trigonal AlGaCu₂O₄ (P-3m1) by r²SCAN => isochoric specific heat at 298 K 0.511 J/(g K)
amorphous Al₂O₃ covered by crystalline Ta₃WC₄ by r²SCAN (remark: a learned potential made the glass; this method failed its lab check) => effective work function 3.976 eV
orthorhombic Pt₂Mg₅Sr (Immm) by r²SCAN => bulk modulus 51 GPa
ilmenite-type ZnSnO3 (R-3), -3% uniaxial strain along [0001], other dimensions held by mBJ (remark: doubtful) => hole mass (harmonic mean over directions) 3.193 m_e
orthorhombic GaCaBa₂Te₅ (Cmc2₁) by r2SCAN+rVV10 => volume 35.4 Å³/atom
trigonal Hg₃SiS₂F₆ (P-3m1) by r2SCAN+rVV10 => calculated least direct gap 3.66 eV
Na2HPO3 (P21/c) by r²SCAN => electrons per atom (filled shells, H 1s) 1.1, band centre from the valence band top (filled shells, H 1s) -3.71 eV, electrons per atom (filled shells, P 3p) 1.5, band centre from the valence band top (filled shells, P 3p) -4.80 eV, electrons per atom (filled shells, O 2p) 5.1, band centre from the valence band top (filled shells, O 2p) -2.10 eV
GdDyS2Cl2 (Pmm2) by r2SCAN+rVV10 (remark: 4f levels left out) => energy above hull 32 meV/atom, density 4.72 g/cm³, net moment without the 4f moments of Dy 0.00 μB per formula unit
HfSiO4 (I41/amd), Y on Hf's site next to Y on Hf's site by HSE => binding energy (positive if they attract) (Fermi level at the valence band's top) 0.34 eV, binding energy (positive if they attract) (Fermi level at mid-gap) -0.35 eV, binding energy (positive if they attract) (Fermi level at the conduction band's bottom) -0.35 eV, binding energy (positive if they attract) (between neutral defects) 0.34 eV
Na2ZrGeS5 (Cmc21) by r²SCAN => energy above hull 48 meV/atom, cohesive energy 4.17 eV/atom, density 3.01 g/cm³
triclinic C₈H₆ClN₃O₂S₄ (P-1) by r2SCAN with spin–orbit coupling => valence spin splitting 0.00 meV, valence spin splitting coefficient α 0.00 eV Å, conduction spin splitting 0.00 meV, conduction spin splitting coefficient α 0.00 eV Å
tetragonal AuIrHf₄ (P4/mmm), +2% uniaxial strain along [001] by HSE => calculated band gap 0.00 eV
monoclinic NH₅AlBP₂O₉ (P2₁/c) by r²SCAN => elastic constant (C11) 138 GPa, elastic constant (C12) 30.5 GPa, elastic constant (C13) 42.2 GPa, elastic constant (C22) 60.3 GPa, elastic constant (C23) 34.2 GPa, elastic constant (C33) 166 GPa
tetragonal Zn₅Cu₄Ni (P4/mmm) by r²SCAN => field gradient Vzz (Ni) 0.93 ×10²¹ V/m², field gradient's asymmetry (Ni) 0.00, quadrupole coupling size (Ni) 3.66 MHz, highest NQR line (Ni) 1.83 MHz
orthorhombic GaIn₃Se₃ (Pnnm) by HSE => calculated least direct gap 0.88 eV, calculated band gap with spin-orbit coupling 0.86 eV
amorphous O₆₀In₄₀, La_In defect, mean over sites by r²SCAN (remark: the same calculation in HSE06 failed its lab check; a learned potential made the glass) => transition level above valence band (+1/0) 0.05 eV
monoclinic Al₂Ca₄Si₂O₁₁ (C2), N_O defect, site 4c at 0.02 0.79 0.75 by r2SCAN with HSE06 band edges => zero phonon line (electron capture at charge 0) 4.76 eV, relaxation energy (electron capture at charge 0) 1.47 eV, mean phonon energy (electron capture at charge 0) 75 meV, lower bound on the Huang Rhys factor (electron capture at charge 0) 19.6, emission peak if radiative (electron capture at charge 0) 3.29 eV
cubic Na3PSe4 (I-43m), electrons by r2SCAN with spin–orbit coupling => highest power factor over relaxation time (300 K) 3.0 ×10¹⁰ W/(m K² s), highest power factor over relaxation time (600 K) 8.2 ×10¹⁰ W/(m K² s), highest power factor over relaxation time (900 K) 14 ×10¹⁰ W/(m K² s)
tetragonal Zn₂Ru₂Ge (P4/mbm) by r²SCAN => colour CIELAB (L*) 72, colour CIELAB (a*) 1, colour CIELAB (b*) -2, colour CIELAB (C*) 2
GeP2Se6 (R3), at 300 K by r2SCAN+rVV10 => lattice thermal conductivity within one 100 nm grain (a) 2.3 W/(m K), lattice thermal conductivity within one 100 nm grain (b) 2.3 W/(m K), lattice thermal conductivity within one 100 nm grain (c) 0.58 W/(m K)
trigonal rubidium hexafluorostannate (Rb₂SnF₆) (P-3m1) by r2SCAN shifted to the HSE06 gap => onset of direct absorption at 1 per μm 8.12 eV, calculated onset above band gap 0.19 eV, onset of direct absorption at 10 per μm 8.54 eV, direct absorption at 589 nm 0.00 per μm, efficiency of an ideal solar cell 0.5 μm thick by direct absorption 0.0 %
Ga2Sb2Te5Se (P1) by DFT-LDA => calculated band gap 0.82 eV
orthorhombic Ga₃InLa₂ (Fmmm) by r²SCAN (remark: metallic, and in good metals electrons carry most of the heat) => bulk over shear modulus 1.35, longitudinal sound speed 4.54 km/s, transverse sound speed 2.77 km/s, mean sound speed 3.06 km/s, Debye temperature 310 K, minimum lattice thermal conductivity 0.65 W/(m K)
tetragonal silver monoxide (AgO) (P4₂/mmc) by r²SCAN => field gradient Vzz (Ag) 10.7 ×10²¹ V/m², field gradient's asymmetry (Ag) 0.41, field gradient Vzz (O) -0.61 ×10²¹ V/m², field gradient's asymmetry (O) 0.00, quadrupole coupling size (O) 0.375 MHz, highest NQR line (O) 0.113 MHz